- Al$_{2}$BiSe$_{5}$ in P2$_{1}$/c: r2SCAN+rVV10 magnetic moment 0.00 μB/formula unit
- LiMg3Zn in R3m: r²SCAN magnetic moment 0.00 μB/formula unit
- tetradymite-type Sb$_{2}$SeTe$_{2}$ in R$\bar{3}$m: HSE06+D3 magnetic moment 0.00 μB/formula unit
- Al$_{6}$Ge$_{5}$ in R$\bar{3}$c: r²SCAN magnetic moment 0.00 μB/formula unit
- TiFePd6 in P63/mmc: r²SCAN magnetic moment 4.29 μB/formula unit
- Al$_{5}$CoCu$_{2}$Ni$_{2}$ in P4mm: PBEsol magnetic moment 0.43 μB/formula unit
- silver(I) hydrosulfide in P2$_{1}$2$_{1}$2$_{1}$: r²SCAN magnetic moment 0.00 μB/formula unit
- NbO$_{4}$Ta in C2/m: r²SCAN magnetic moment 0.00 μB/formula unit
- Ni$_{14}$O$_{15}$ in C2/m: r²SCAN magnetic moment 0.00 μB/formula unit
- FeIn$_{5}$Zr$_{6}$ in Immm: HSE06 (remark: another spin order may be lower) magnetic moment 2.38 μB/formula unit
- Co$_{4}$Ni in Immm: HSE06 magnetic moment 8.42 μB/formula unit
- FeCoPt5 in R3m: PBEsol (remark: another spin order may be lower) magnetic moment 6.22 μB/formula unit
- tetragonal diplatinum silicide: PBE magnetic moment 0.00 μB/formula unit
- CrPb3SeTe3 in R3m: r²SCAN (remark: another spin order may be lower) magnetic moment 4.0 μB/formula unit
- Co7Ir in P4/mmm: vdW-DF-C09 (remark: another spin order may be lower) magnetic moment 12.51 μB/formula unit
- Sb$_{2}$Tc in Pnnm: r²SCAN magnetic moment 0.98 μB/formula unit
- Be$_{6}$Mg$_{4}$O$_{25}$P$_{6}$ in P23: r²SCAN magnetic moment 0.00 μB/formula unit
- La3Ni4Si4 in Immm: PBE magnetic moment 0.00 μB/formula unit
- Co$_{3}$Cu$_{2}$Ni$_{3}$ in P$\bar{4}$m2: PBE (remark: another spin order may be lower) magnetic moment 6.76 μB/formula unit
- Ag$_{2}$BaLiMg$_{2}$Sb$_{4}$Y in P2$_{1}$/m: r²SCAN magnetic moment 0.00 μB/formula unit
- HfMnO$_{9}$Sr$_{3}$Ti in P3m1: r²SCAN (remark: another spin order may be lower) magnetic moment 3.0 μB/formula unit
- Ti11Pt3B12C4 in P-3m1: r²SCAN magnetic moment 0.00 μB/formula unit
- PbZnMnF6 in P-31c: r2SCAN+U magnetic moment 5.00 μB/formula unit
- potassium yttrium diphosphate in P2$_{1}$/c: r2SCAN+rVV10 magnetic moment 0.00 μB/formula unit